Computed values

DFT-r2SCAN gives NaErP₂S₆ in P-1, no. 2 (remark: without LO-TO splitting) a highest phonon wavenumber at q = 0 (without LO–TO splitting) of 624 cm⁻¹.